At the GGA-PBEsol level, Ni3Co3Mg2C2 (space group P4mm) shows a volume of the unit cell (10 atoms) of 105.2 Å³ and a volume per atom of 10.52 Å³.